When the (001) surface of Ca(H2SO4)2(HSO4)2 in P-1 (outermost layer HO, subsurface O) is calculated with r2SCAN+rVV10, the isotropic surface stress f (tensile positive) is 0.1 N/m. We ran hybrid DFT (HSE06) on B on Si's site next to O on N's site in β-Si3N4 in P63/m and found that its Eb for Fermi energy at the valence band edge (positive if bound) is 1.11 eV and its Eb for Fermi energy at mid-gap (positive if bound) is 1.91 eV. We ran r2SCAN+rVV10 with HSE06 band edges on an YSi(010) [Cmcm]/GaSe(0001) [P-6m2] stack (remark: this method failed a lab check: a barrier's change between two metals on one substrate) and found that its n-type SBH is 0.45 eV and its p-type SBH is 1.33 eV. When SrInSn4 in Immm (start: r²SCAN) is calculated with G0W0 from r2SCAN, the inelastic lifetime τ of 2 eV electrons in the G0W0 approximation is 10.1 fs, the electron IMFP at 2 eV (G0W0) is 9.4 nm, the G0W0 hole lifetime at 2 eV is 7.1 fs, the inelastic mean free path (IMFP) of 2 eV holes from G₀W₀ is 4.9 nm and the electron IMFP at 5 eV (G0W0) is 1.5 nm. When TlGdP2S6 in P21 is calculated with r2SCAN+rVV10, the magnetic moment at the Gd site is 7.00 μB. When KIrCl6 in C2/c is calculated with r2SCAN+rVV10, the electron effective mass is 10.00 m_0. We ran MS-PBEl on CsNa2As in R-3m and found that its electron effective mass is 0.13 m_0. We ran DFT (r2SCAN) on Ni substituting for Au in LaPdAuIn in R3m (sublattice concentration 1/8) and found that its DOS near EF (about ±0.4 eV) is 0.531 states/eV per atom. We ran DFT-PBEsol on BaPbWO6 in P312 and found that its static dielectric constant κ is 26.4. We ran a calculation of effective masses (r2SCAN on HSE06+D3's structure, without spin-orbit coupling) on ScInTe3 in Cmc21 (remark: or more) and found that its largest principal value of the conduction-band effective mass tensor is 50 m_0. We ran DFT (r2SCAN) on HoMoB4 in Pbam (temp. 300 K) and found that its lattice thermal conductivity κL is 32 W m-1 K-1, its lattice thermal conductivity without isotope scattering is 34 W m-1 K-1, its lattice thermal conductivity of a polycrystal with 100 nm grains is 10 W m-1 K-1, its phononic thermal diffusivity is 12 mm²/s, its volumetric specific heat at constant volume is 2.59 MJ/(m³ K) and its anharmonic linewidth/frequency (heat-capacity-weighted, %) is 0.38. We ran r2SCAN+rVV10 on Fm-3m Cu(110) on P42/nmc HfO2(100), fit 2 (remark: this method failed a lab check: work of separation) and found that its interface separation energy is 1.87 J/m^2. When In0.5Al0.125Ga0.375As/In0.3125Al0.6875As0.875Sb0.125 on InP(001) is calculated with HSE06 + spin-orbit coupling, the conduction-band edge of In0.3125Al0.6875As0.875Sb0.125 above that of In0.5Al0.125Ga0.375As is 0.637 eV, the valence-band edge of In0.5Al0.125Ga0.375As above that of In0.3125Al0.6875As0.875Sb0.125 is 0.0729 eV, the theoretical bandgap of In0.5Al0.125Ga0.375As is 0.825 eV and the theoretical bandgap of In0.3125Al0.6875As0.875Sb0.125 is 1.53 eV. We ran DFT (r2SCAN) on Mg8AuGa2 in Immm and found that its Au 5d electron count per atom (filled states) is 9.8, its normalized first moment of the occupied Au 5d projected density of states about EF is -5.29 eV, its Ga 4s electron count per atom (filled states) is 1.7, its normalized first moment of the occupied Ga 4s projected density of states about EF is -6.53 eV, its Ga 4p electron count per atom (filled states) is 3.9 and its normalized first moment of the occupied Ga 4p projected density of states about EF is -2.57 eV. We ran r2SCAN and r2SCAN+rVV10 on C6H8BKN4 in Cmc21 (remark: signs depend on the cell's orientation) and found that its ionic Pockels tensor component r33^ion is -1.60 pm/V, its ionic Pockels tensor component r23^ion is 0.38 pm/V, its ionic Pockels tensor component r42^ion is 0.37 pm/V, its ionic Pockels tensor component r13^ion is 0.16 pm/V and its ionic Pockels tensor component r51^ion is -0.13 pm/V. We ran DFT (r2SCAN) on Li4HgN2 in R-3m and found that its harmonic average of the effective mass of holes over crystal directions is 1.169 m_0.